Simulation summary

Formula, Symmetry, Method, Remark, Formation energy per atom [eV per atom]
MgScCu3Ag intermetallic, No. 160, r2SCAN-L, -, -0.2
potassium hexaboride, No. 221, r2SCANh, -, -0.1
Y3NiCu2Al3, P-62m, rMS-RPBEl, doubtful: it includes the strain energy of another functional's geometry, -0.5
tantalum platinum selenide Ta2PtSe6, No. 12, r2SCAN+rVV10, -, -0.8
Sc2O2ClI, No. 99, mBEEF, -, -2.9
skutterudite CoAs3, Im-3, BEEF-vdW, -, -0.2
SmMnGa intermetallic, No. 129, PBEsol, -, -0.2
lithium samarium dysprosium selenide Li3SmDy2Se6, No. 12, r2SCAN, -, -2.0
protactinium iridium sulfide PaIrS4, No. 66, r2SCAN, -, -1.2
InGa3AsP3, Amm2, MS2, doubtful: it includes the strain energy of another functional's geometry, -0.3
potassium lithium plutonium oxide KLiPu2O4, No. 63, r2SCAN, -, -2.8
C10H7N3S2, No. 11, r2SCAN+rVV10, -, 0.1
YHf2F11, Ibam, r2SCAN, -, -4.2